{"compound": "C₁₂H₁₀Cl₂CsN₂O₄", "space_group": "P1̄", "method": "r2SCAN+rVV10", "effective mass of electrons [mₑ]": 1.80}
{"compound": "wurtz-kesterite FeAg₂SiS₄", "system": "two-up, two-down spin sequence", "method": "PBEsol", "mean NN distance [Å]": 2.244}
{"compound": "Tl₃LiCl₆", "space_group": "P2₁/c", "method": "r2SCAN+rVV10", "effective mass of electrons [mₑ]": 1.00}
{"compound": "PdU2S4", "space_group": "Fdd2", "system": "(011) surface, ending in S over Pd, from the bulk band edges", "method": "r2SCAN", "surface electron affinity [eV]": 4.89}
{"compound": "YSc2SnC", "space_group": "P4/mmm", "method": "MACE-MPA-0 (machine-learned potential)", "lowest Γ-point phonon frequency excluding acoustic modes (imaginary reported as negative) [cm⁻¹]": 82.47}
{"compound": "AgVTeO5", "space_group": "P21/c", "method": "r2SCAN", "hull distance [meV atom⁻¹]": 0.0, "E_coh per atom [eV per atom]": 4.56, "density ρ [g/cm³]": 5.47, "ΔE_f with SOC [eV per atom]": -1.549}
{"compound": "ScHf13As14", "space_group": "P63", "method": "r2SCAN", "total magnetic moment per atom [μB per atom]": 0.00}
{"compound": "Pt₂Ca₂Ba", "space_group": "Cmc2₁", "method": "r2SCAN", "shear elastic modulus [GPa]": 18.0, "E-modulus [GPa]": 47.8, "Poisson's ratio ν": 0.33, "density ρ [g/cm³]": 7.16, "B [GPa]": 47.2, "A^U": 0.15}
{"compound": "Pt₂Ca₃Ge₄", "space_group": "C2/m", "method": "r2SCAN", "Ca 3d partial density of states at the Fermi level per eV per Ca atom": 0.31, "Pt 5d partial density of states at the Fermi level per eV per Pt atom": 0.28, "Ge 4s partial density of states at the Fermi level per eV per Ge atom": 0.027, "Ge 4p partial density of states at the Fermi level per eV per Ge atom": 0.38}
{"compound": "InHgPuSb", "space_group": "Pmmm", "method": "r2SCAN+rVV10", "Fermi-level DOS including spin-orbit effects [per eV per atom]": 0.67}
{"compound": "V₇Ba₈O₂₂", "space_group": "C2/m", "system": "neutral Ba vacancy (Vac(Ba)), Wyckoff position 4i (0.18, 0, 0.54), Ba-rich limit", "method": "r2SCAN+U", "total magnetic moment change ΔM [μ_B]": -2}
{"compound": "TaSmO₄", "space_group": "P2/c", "method": "r2SCAN", "remark": "4f levels left out", "theoretical band gap E_g [eV]": 4.53, "experiment": "TaSmO4 (monoclinic): optical gap 3.68 eV (diffuse reflectance)"}